DFT results

SnAg2CsCl8 [P-1, no. 2] by r2SCAN+rVV10 => density of states effective mass for electrons 2.8 mₑ, effective DOS Nc (T = 300 K) 1.2e+20 cm⁻³, CB1–CB2 separation within the CBM spin channel 2.13 eV, effective mass of a hole (m*h) 1.4 mₑ, hole DOS effective mass 5.1 mₑ, effective valence band density of states (300 K) 2.9e+20 cm⁻³
Ti4Cu3Hg [I4/mmm] by PBEsol+SOC => calculated energy gap 0.00 eV
C4H4MnN8O2 [P21/c] by r2SCAN+rVV10 => shortest C–H bond length 1.08 Å, minimum N–N interatomic distance 1.17 Å, shortest O–N bond length 1.30 Å, shortest Mn–O bond length 2.12 Å
Ca5Ge3O11 [P-1, no. 2] by DFT (r2SCAN) => electron effective mass 0.49 mₑ
IrYAsO [P4/nmm, no. 129] by r2SCAN+SOC => electronic density of states near the Fermi level (within about 0.4 eV) 0.290 states/eV per atom
AuAsO4 [I-4, no. 82] by r2SCANh => calculated minimum direct energy gap 3.473 eV
K2PbC2O6 [R-3m, no. 166] by DFT (r2SCAN) => atomic volume 15.1 Å3/atom
SnNbHfC [P63mc, no. 186] by DFT (r2SCAN) => mean Hf Bader volume 13.5 Å³, mean Nb Bader volume 14.2 Å³, mean Sn Bader volume 25.3 Å³, mean C Bader volume 12.8 Å³